Computed values

TaW4V4 (I4/mmm) / r2SCAN meta-GGA / unit cell volume (18 atoms): 268.3 Å³
La2Br4ICl (Amm2) / DFT-LDA (remark: doubtful: it relaxed to a cell whose proportions differ from the given one's by over 8%) / conventional cell volume: 467.6 Å³ / number of formula units Z: 2
RuCo2Si6 (P-3m1) / DFT (PBEsol) / volume of the conventional unit cell (9 atoms): 118.9 Å³
Y6RhAl2 (P-62m) / r2SCAN meta-GGA / cell volume V (Z = 1): 241.8 Å³
Ti3Mo3Ge2Si (P-62m) / SevenNet-0 (machine-learned potential) / unit cell volume (9 atoms): 140.5 Å³
Ga2Te5 (I4/m) / r2SCAN meta-GGA / cell volume: 459.4 Å³ / number of atoms in the cell: 14
CsCl-type LuZn / rev-vdW-DF2 / volume of the conventional unit cell: 41.51 Å³ / number of atoms in the cell: 2
HfTe5 (Cmcm) / r2SCAN+rVV10 / cell volume V (Z = 4): 807.4 Å³